- Br$_{5}$CaTi (C2/c, #15): r2SCAN+D3(BJ) (remark: another spin order may be lower) magnetic moment 1.00 μB/formula unit
- β-TiBr3 (P63/mcm): PBE+D3(BJ) magnetic moment 0.26 μB/formula unit
- Ac$_{2}$Sn$_{4}$Sr$_{3}$ (P2$_{1}$/c, #14): r2SCAN+rVV10 magnetic moment 0.00 μB/formula unit
- Cu2MoO5 (C2/m): r2SCAN+U (remark: the magnetic order is undecided) magnetic moment 1.00 μB/formula unit
- FeGeO$_{5}$Y (P1, #1): PBE+U (remark: another spin order may be lower) magnetic moment 1.66 μB/formula unit
- Cr5Si3 (I4/mcm): r2SCAN0 magnetic moment 10.33 μB/formula unit
- La6Fe9Al4As (I4/mcm): r²SCAN (remark: the magnetic order is undecided) magnetic moment 0.00 μB/formula unit
- Co2IrNi3Ga2 (P-4m2): PBEsol (remark: another spin order may be lower) magnetic moment 4.20 μB/formula unit